According to r2SCAN+rVV10, ordered GeSe0.25S0.75 in P-1, No. 2 has a number of 4s electrons per germanium atom in filled states of 1.8, a germanium 4s band centre (filled states only, valence band top at zero) of -6.83 eV, a number of 4p electrons per germanium atom in filled states of 2.0, a number of 4p electrons per selenium atom in filled states of 4.3, a selenium 4p band centre (filled states only, valence band top at zero) of -3.17 eV and a number of 3p electrons per sulfur atom in filled states of 4.4.

At the r²SCAN level, LaYCu2O2Te2 in P4mm, No. 99 shows a c44 of -6.72 GPa.

According to HSE06, ordered In0.5Al0.5P0.5As0.5 in P3m1, No. 156 (uniaxially strained by +1.5% along [1-100]) has a lattice constant a of 4.112 Å, a unit-cell parameter c of 6.719 Å, a D_calc of 4.224 g cm⁻³, a mean nearest-neighbor separation of 2.480 Å, a shortest As–X distance (X in the first shell) of 2.454 Å and a longest As–X distance (X = first-shell neighbor) of 2.577 Å.

According to HSE06, Nd_Na in Rb2NaAl6F21 in C2, No. 5 (remark: further charges may be stable; By its imaginary polar vibration the perfect crystal would distort at 0 K, and these numbers are for the undistorted form; 4f levels left out) has a transition level ε(+2/+1) measured from the VBM of 7.73 eV and a transition level ε(+2/+1) measured down from the CBM of 1.83 eV.

According to r²SCAN, Hf3Fe8Ge in R3m, No. 160 has an elastic constant C11 of 275 GPa, an elastic constant C12 of 108 GPa, an elastic constant C13 of 92.9 GPa, an elastic constant C33 of 287 GPa, an elastic constant C44 of 67.4 GPa and an elastic constant C14 of -10.8 GPa.

At the r2SCAN+rVV10 level, 2H-WS2 in P63/mmc, No. 194 (temperature: 600 K) shows a Λ_median of heat-carrying phonons of 160 nm, a median vg of heat-carrying phonons of 3.0 km s⁻¹ and a median phonon scattering time for heat-carrying modes of 30 ps.

At the r²SCAN level, WSiO4 in Pmmm, No. 47 (Pmm2 configuration, 50% heteroatomic pairs) shows a D_calc of 7.896 g cm⁻³, a mean nearest-neighbor separation of 1.825 Å, a lattice constant a of 5.744 Å, a b of 6.273 Å and a unit-cell parameter c of 6.441 Å.

At the r²SCAN level, Rh6PtSn in C2/m, No. 12 shows a number of 4d electrons per rhodium atom in filled states of 8.2, an occupied Rh 4d band centre relative to EF of -2.83 eV, a number of 5d electrons per platinum atom in filled states of 8.8, an occupied Pt 5d band centre relative to EF of -3.79 eV, a number of 5s electrons per tin atom in filled states of 1.3 and an occupied Sn 5s band centre relative to EF of -8.85 eV.

According to r2SCAN with HSE06 band edges, La on Ca's site in Ca2TiO4 in Pnma (site 4c at 0.22 0.25 0.49, in the growth that favours it most) (remark: further charges may be stable) has an E_form (EF at midgap) of -0.91 eV.

At the GGA-PBEsol level, Mn_Co (next to 4 B, 2 Co and 9 Ni) in FeCo4Ni3B4 in Amm2, No. 38 (1 of 12 replaced) (remark: doubtful) shows an electronic DOS in a window of about ±0.4 eV centered on the Fermi energy of 0.910 states/eV per atom, a spin polarisation near the Fermi level of -23.47 %, a total magnetization of the cell of 14.96 Bohr magnetons and a highest spin magnetic moment among all atomic sites of 2.224 Bohr magnetons.

At the r2SCAN with HSE06 band edges level, interstitial F in rutile MgF2 in P42/mnm shows a transition level ε(+1/0) measured from the VBM of 0.79 eV, a transition level ε(+1/0) measured down from the CBM of 8.69 eV, a transition level ε(0/-1) measured from the VBM of 3.19 eV and a transition level ε(0/-1) measured down from the CBM of 6.28 eV.

At the r²SCAN level, FeV4S8 in P63/mmc, No. 194 shows a mean Bader basin volume V_Bader of Fe of 10.4 Å^3, a mean Bader basin volume V_Bader of V of 9.1 Å^3 and a mean Bader basin volume V_Bader of S of 21.1 Å^3.

At the r2SCAN+rVV10 level, the 119Sn Mössbauer resonance in K3La3SnS8 in R-3m, No. 166 shows a Sn Mössbauer isomer shift with respect to CaSnO3 or SnO2 of 1.09 mm/s, a quadrupole splitting ΔEQ of Sn of 0.07 mm/s, a Vzz(Sn) of -0.87 ×10²¹ V/m² and a ηQ(Sn) of 0.00.

At the GGA-PBEsol level, Ca4Zr3O10 in I4/mmm, No. 139 shows a lowest q = 0 optical phonon frequency ν_opt (minus sign if imaginary) of -173.7 cm^-1, a relative permittivity εr (electronic contribution, averaged over directions) of 4.504, a long-wavelength index of refraction (isotropic average) of 2.122 and a birefringence Δn (ne − no) of 0.024.

According to r2SCAN + spin-orbit coupling, holes in Cs2LiAsO4 in Cmc21 (remark: The holes are so heavy that they may hop rather than move in bands, which the calculation assumes) has a thermopower S with 1e+18 carriers/cm³ at 600 K of 827 μV K⁻¹, a thermopower S with 1e+19 carriers/cm³ at 600 K of 628 μV K⁻¹, a thermopower S with 1e+20 carriers/cm³ at 600 K of 430 μV K⁻¹ and a thermopower S with 1e+21 carriers/cm³ at 600 K of 233 μV K⁻¹.

At the LDA level, HfZr2Pt4Bi4 in Ama2, No. 40 (remark: doubtful: it includes the strain energy of another functional's geometry) shows a relative energy E_rel (reference: I-42m ordering) of 5.855 meV atom⁻¹.

According to r²SCAN, RbTi6N8 in P21/m, No. 11 has a theoretical Eg of 0.00 eV.

According to r²SCAN, Sc3O5 in Pc, No. 7 has a theoretical min. direct gap of 4.04 eV.

According to r²SCAN, α-Bi2B8O15 has a static εr of 7.1.

At the r2SCAN+D3(BJ) level, Ga_Sn in TaSnS3Se in P3m1, No. 156 (1 of 4 replaced) shows a lattice constant a of 3.526 Å, a unit-cell parameter c of 11.67 Å, an avg. dopant–NN distance (6 neighbors) of 2.455 Å and a lattice volume change on a per-atom basis of -3.819 %.

According to r2SCAN+U, Ba2CaFeO6 in Fm-3m, No. 225 (temperature: 300 K) has a cubic-to-harmonic force ratio in percent at classical thermal displacements of 19, a 4ph percentage of the scattering rate of heat-carrying modes of 10 and a coherences' conductivity κC as a percentage of total lattice thermal conductivity of 5.

At the r²SCAN level, Ta2AuZn in P4mm, No. 99 shows a mean atomic volume of 16.7 A^3/atom.

At the r2SCAN+rVV10 level, Hg2BF4 in Cm, No. 8 shows a theoretical Eg of 0.00 eV.

At the r2SCAN+rVV10 with HSE06 band edges level, Li_In in zinc-blende InAs in F-43m, No. 216 (in the growth regime where the defect forms most readily) (remark: further charges may be stable) shows a formation energy (charge 0, Fermi level at VBM) of 2.02 eV, a formation energy (charge -1, Fermi level at VBM) of 2.04 eV and a formation energy (charge -2, Fermi level at VBM) of 2.13 eV.

At the r²SCAN level, CaMg5Ag6 in Immm shows an unscreened Drude ħω_p of 6.30 eV, a lowest unscreened intraband plasma energy over electric-field directions of 5.83 eV, a lowest-energy plasmon of 8.35 eV, a plasmonic figure of merit −ε′/ε″ at 633 nm of 2.3, a solar absorptance of an opaque sample of 15 % and a visible light transmittance of a 10 nm film of 33 %.

According to r2SCAN+U, α-LiVO(PO4) has a mean net atomic charge of Li from Bader analysis of 0.92 e, a mean net atomic charge of V from Bader analysis of 2.25 e, a mean net atomic charge of P from Bader analysis of 3.89 e and a mean net atomic charge of O from Bader analysis of -1.41 e.

According to r²SCAN, a free-standing 2D crystal of Te2As2Se has an electron affinity χ of 4.09 eV.

According to r²SCAN, Ba2RhPd in P21/m has an interband part of Im ε(ω) at a photon energy of 0.5 eV of 3.8, an interband part of Im ε(ω) at a photon energy of 0.75 eV of 7.9, an interband part of Im ε(ω) at a photon energy of 1 eV of 7.9, an interband part of Im ε(ω) at a photon energy of 1.25 eV of 9.3, an interband part of Im ε(ω) at a photon energy of 1.5 eV of 14 and an interband part of Im ε(ω) at a photon energy of 2 eV of 14.

According to r2SCAN+rVV10+SOC, SrGe4Se2S3 in Immm (remark: doubtful) has an electron band mass of 0.13 mₑ.

At the GW (G0W0@r2SCAN) level, BaSr3O8 in Fmmm (-3% uniaxial strain along [001]) shows a theoretical smallest direct gap of 5.060 eV.

At the GGA-PBEsol level, alpha-AlF3 in R-3c, No. 167 shows a heat of formation of -3.58 eV per atom. When it is measured, the formation enthalpy is -1504.1 kJ/mol (hexagonal, 298 K).

According to r2SCAN with HSE06 band edges, Sn_Bi in half-Heusler HoPdBi (in the growth regime where the defect forms most readily) (remark: Its formation energy is below zero at every Fermi level, so either the crystal takes up this defect in bulk, or a competing phase that would limit it isn't listed) has an E_form (EF at midgap) of -0.36 eV.